First-principles data

W2Mn2Fe2GaAl in P-4m2; DFT-r2SCAN; W 5d projected DOS at the Fermi level (states/eV per W atom): 0.21; Mn 3d projected DOS at the Fermi level (states/eV per Mn atom): 0.40; Fe 3d projected DOS at the Fermi level (states/eV per Fe atom): 0.37; Ga 4s projected DOS at the Fermi level (states/eV per Ga atom): 0.008; Ga 4p projected DOS at the Fermi level (states/eV per Ga atom): 0.088; Al 3p projected DOS at the Fermi level (states/eV per Al atom): 0.11
LaPd4Cu in Cmmm; r2SCAN-L (remark: doubtful: it includes the strain energy of another functional's geometry); heat of formation: -0.6 eV per atom
Ca3Cd2Cu2As4 in P-3m1; PET-OMAD-S (machine-learned potential); heat of formation: -0.7 eV per atom
TiNb2Ni3 in P4/mmm; PET-OMat-S (machine-learned potential); atomic volume: 14 Å³ per atom
Y2Cu2Au in P4/mbm; DFT-r2SCAN; shortest Cu–Cu bond length: 2.41 Å; Y–Cu nearest-neighbor distance: 2.79 Å; Cu–Au nearest-neighbor distance: 2.92 Å
β-Sr2SiO4 in P21/c; r2SCAN+U ΔSCF, scaled to measurement; estimated lowest 4f→5d absorption energy of Ce³⁺: 3.61 eV
AuAlSn in P42/mmc, 1 + 1 superlattice; SevenNet-l3i5 (machine-learned potential); bulk modulus B0: 80 GPa
Ce4AmN5 in I4/mmm; DFT-r2SCAN; unscreened intraband plasma energy: 2.42 eV; lowest bare plasma energy over all polarisations: 1.70 eV; lowest plasmon energy: 12.96 eV; solar-weighted absorptance of an optically thick sample: 64 %; daylight transmittance of a 10 nm film: 51 %; hyperbolic bandwidth: 0.00 eV
Mn4Ta2O9 in P-3c1, at 300 K; r2SCAN+U; lattice thermal conductivity: 4.1 W/m-K; lattice thermal conductivity κl in the absence of isotopic disorder: 4.2 W/m-K; lattice thermal conductivity κL for 100 nm grains: 3.0 W/m-K; phononic thermal diffusivity: 1.5 mm²/s; CV/V: 2.80 MJ/(m³ K); anharmonic phonon line width in % of frequency (heat-capacity-weighted average): 3.1
YBi3V4O16 in C222, p-type transport; r2SCAN + spin-orbit coupling; Seebeck coefficient at 600 K and a carrier concentration of 1e+18 cm⁻³: 711 μV K⁻¹; Seebeck coefficient at 600 K and a carrier concentration of 1e+19 cm⁻³: 512 μV K⁻¹; Seebeck coefficient at 600 K and a carrier concentration of 1e+20 cm⁻³: 315 μV K⁻¹; Seebeck coefficient at 600 K and a carrier concentration of 1e+21 cm⁻³: 121 μV K⁻¹
Pd2In in Pnma, Pd 3d core level, reference: palladium, in space group 225; DFT-r2SCAN; binding energy below the Fermi energy: 335.90 eV; XPS chemical shift: 0.82 eV; initial-state BE shift: 0.16 eV; final-state part of the XPS binding energy shift: 0.65 eV
Ag3InGa2Se6 in I-4, Ga vacancy, site 2b at 0 0 0.5; DFT-HSE06; (0/1−) defect level above the top of the valence band: 0.62 eV; (0/1−) defect level below the bottom of the conduction band: 0.64 eV; (1−/2−) defect level above the top of the valence band: 0.69 eV; (1−/2−) defect level below the bottom of the conduction band: 0.57 eV; (2−/3−) defect level above the top of the valence band: 0.94 eV; (2−/3−) defect level below the bottom of the conduction band: 0.32 eV
Ba2Bi2O2S3 (010) in C2/m, terminated by S (out of Ba2Bi2O2S3) over Ba2Bi2O2S2 (out of Ba2Bi2O2S3) and Ba2Bi2O2S3; r2SCAN+rVV10; surface energy σ: 0.7 J/m2
La4C2S in R-3m; r2SCAN+rVV10; La–C nearest-neighbor distance: 2.59 Å; La–S nearest-neighbor distance: 2.94 Å
Mn2FeN2 in I4/mmm; DFT-r2SCAN; Vzz(Mn): 2.95 ×10²¹ V/m²; ηQ(Mn): 0.00; magnitude of the Mn quadrupole coupling constant: 23.5 MHz; highest ν_NQR(Mn): 7.06 MHz; Vzz(Fe): -5.73 ×10²¹ V/m²; ηQ(Fe): 0.00
ordered CaIn0.5Ga3.5 in P-4m2; DFT-r2SCAN; magnitude of the In quadrupole coupling constant: 164 MHz; highest ν_NQR(In): 27.4 MHz
NbRuNiAl in I-4m2, at 8 GPa; MVS; DOS within ~0.2 eV of EF: 0.630 states/eV per atom; Fermi velocity averaged over the Fermi surface: 2.450 10⁵ m/s
Ru2NiCuAl2 in P4mm, neutral Ni-on-Al antisite (8-fold site), 24-atom cell; mBEEF; DOS within ~0.4 eV of EF: 0.820 states/eV per atom
Ta2MoRh in P4/mmm; DFT-r2SCAN; Vzz(Ta): 3.70 ×10²¹ V/m²; ηQ(Ta): 0.00; magnitude of the Ta quadrupole coupling constant: 284 MHz; highest ν_NQR(Ta): 60.8 MHz; Vzz(Mo): 5.84 ×10²¹ V/m²; ηQ(Mo): 0.00
Ti4Ni3Ga in R-3m; DFT-r2SCAN; fractional change in magnetic moment per fractional change in volume: 1.64; bulk modulus: 154 GPa
Hf2RhPd5 in Pbam; DFT-r2SCAN; N(EF) including spin-orbit coupling: 0.42 per eV per atom
Ru2IrNi2Al5 in P4mm, -1.5% uniaxial strain along [100]; DFT-r2SCAN; room-temperature resistivity: 11 μΩ·cm
Bi2NiPtO6 in R3, at 300 K; r2SCAN+U; median mean free path Λ of thermal energy carriers: 63 nm; median phonon group velocity (heat-carrying modes): 2.2 km/s; median τ of heat-carrying phonons: 26 ps
rock-salt InN in Fm-3m, -3% uniaxial strain along [110]; r2SCAN+SOC; strain energy per atom: 10.98 meV/atom; uniaxial stress (tension positive): -9.522 GPa